At the r2SCAN level, MgZrInGa (Pmmm) shows a reflectance (450 nm) of 57 %, a reflectance (550 nm) of 55 %, a reflectance (633 nm) of 54 % and a reflectance (650 nm) of 54 %.